First-principles data

Compound  Space group  Functional  Remark  net magnetisation per formula unit [μ_B]
CsCuPuCl6  C2  r2SCAN+rVV10  -  4.00
AgPd2F6  C2/m  r2SCAN  -  1.00
CsThIr3Ge3  P4/nmm  r2SCAN+rVV10  -  0.00
Zr2Fe8SiGe3  Amm2  rMS-RPBEl  another spin order may be lower  8.46